- a-Zr$_{33.33}$O$_{66.67}$ (at.%), tin atom occupying a zirconium site: DFT-HSE06 (remark: this method missed its lab check; a learned potential made the glass; only 2 of 6 sites gave a value) σ of the vertical level E − E$_V$ over sites, q = +1 → 0 0.21 eV
- a-Al$_{25}$Hf$_{12.5}$O$_{62.5}$ (at.%), cerium atom occupying a hafnium site: DFT-HSE06 (remark: this method missed its lab check; a learned potential made the glass) σ of the vertical level E − E$_V$ over sites, q = +1 → 0 0.13 eV, σ of the vertical level E − E$_V$ over sites, q = 0 → -1 0.45 eV, σ of the vertical level E − E$_V$ over sites, q = -1 → 0 0.47 eV
- a-La$_{18.18}$Hf$_{18.18}$O$_{63.64}$ (at.%), fluorine atom occupying an oxygen site: DFT-HSE06 (remark: this method missed its lab check; a learned potential made the glass; only 2 of 6 sites gave a value) σ of the vertical level E − E$_V$ over sites, q = 0 → +1 0.25 eV
- a-Si$_{42.86}$N$_{57.14}$ (at.%), copper atom occupying a silicon site: DFT-HSE06 (remark: this method missed its lab check in oxides; a learned potential made the glass) σ of the vertical level E − E$_V$ over sites, q = -1 → -2 0.29 eV, σ of the vertical level E − E$_V$ over sites, q = -2 → -3 0.37 eV, σ of the vertical level E − E$_V$ over sites, q = -3 → -2 0.53 eV
- a-Hf$_{33.33}$O$_{66.67}$ (at.%), electrons trapped by the film itself: DFT-HSE06 (remark: this method missed its lab check; a learned potential made the glass) σ of the vertical level E − E$_V$ over sites, q = -1 → 0 0.14 eV, σ of the vertical level E − E$_V$ over sites, q = -2 → -1 0.36 eV
- a-Hf$_{18.18}$Si$_{18.18}$N$_{18.18}$O$_{45.45}$ (at.%), hydrogen atom occupying an oxygen site: DFT-HSE06 (remark: this method missed its lab check in oxides; a learned potential made the glass; only 2 of 6 sites gave a value) σ of the vertical level E − E$_V$ over sites, q = 0 → -1 0.17 eV
- amorphous ZnSnO3, Zr on Sn's site: DFT-HSE06 (remark: this method missed its lab check; a learned potential made the glass) σ of the vertical level E − E$_V$ over sites, q = +1 → 0 0.21 eV
- a-La$_{20}$Al$_{20}$O$_{60}$ (at.%), interstitial silver atom: DFT-HSE06 (remark: this method missed its lab check; a learned potential made the glass) σ of the vertical level E − E$_V$ over sites, q = +2 → +1 0.43 eV, σ of the vertical level E − E$_V$ over sites, q = 0 → +1 0.35 eV, σ of the vertical level E − E$_V$ over sites, q = 0 → -1 0.34 eV, σ of the vertical level E − E$_V$ over sites, q = -1 → 0 0.16 eV
- amorphous GeO2, C on Ge's site: DFT-HSE06 (remark: this method missed its lab check; a learned potential made the glass; only 2 of 6 sites gave a value) σ of the vertical level E − E$_V$ over sites, q = -1 → -2 0.04 eV
- a-Al$_{40}$O$_{60}$ (at.%), europium atom occupying an aluminum site: DFT-HSE06 (remark: this method missed its lab check; a learned potential made the glass; only 2 of 6 sites gave a value) σ of the vertical level E − E$_V$ over sites, q = +1 → 0 0.36 eV
- a-Ga$_{40}$O$_{60}$ (at.%), nitrogen atom occupying an oxygen site: DFT-HSE06 (remark: this method missed its lab check; a learned potential made the glass) σ of the vertical level E − E$_V$ over sites, q = 0 → -1 0.23 eV
- a-La$_{40}$O$_{60}$ (at.%), selenium atom occupying an oxygen site: DFT-HSE06 (remark: this method missed its lab check; a learned potential made the glass) σ of the vertical level E − E$_V$ over sites, q = +2 → +1 0.10 eV, σ of the vertical level E − E$_V$ over sites, q = +1 → 0 0.10 eV, σ of the vertical level E − E$_V$ over sites, q = 0 → +1 0.15 eV
- a-In$_{40}$O$_{60}$ (at.%), ruthenium atom occupying an indium site: DFT-HSE06 (remark: this method missed its lab check; a learned potential made the glass) σ of the vertical level E − E$_V$ over sites, q = +3 → +2 0.25 eV, σ of the vertical level E − E$_V$ over sites, q = +1 → +2 0.35 eV, σ of the vertical level E − E$_V$ over sites, q = 0 → +1 0.28 eV
- amorphous Zr2Al2O7, interstitial Ag: DFT-HSE06 (remark: this method missed its lab check; a learned potential made the glass; only 3 of 6 sites gave a value; often inside a band) σ of the vertical level E − E$_V$ over sites, q = +1 → +2 0.04 eV
- a-Si$_{36.36}$N$_{18.18}$O$_{45.45}$ (at.%), bismuth atom occupying a silicon site: DFT-HSE06 (remark: this method missed its lab check in oxides; a learned potential made the glass; HSE06 spreads holes too much in silica) σ of the vertical level E − E$_V$ over sites, q = +1 → 0 1.13 eV, σ of the vertical level E − E$_V$ over sites, q = 0 → -1 0.69 eV, σ of the vertical level E − E$_V$ over sites, q = -2 → -1 0.76 eV
- amorphous SiO2, Se on Si's site: DFT-HSE06 (remark: this method missed its lab check; a learned potential made the glass; HSE06 spreads holes too much in silica; only 3 of 6 sites gave a value; often inside a band) σ of the vertical level E − E$_V$ over sites, q = +1 → +2 0.09 eV
- a-Si$_{40}$N$_{40}$O$_{20}$ (at.%), hydrogen atom occupying a nitrogen site: DFT-HSE06 (remark: this method missed its lab check in oxides; a learned potential made the glass; often inside a band) σ of the vertical level E − E$_V$ over sites, q = +1 → +2 0.17 eV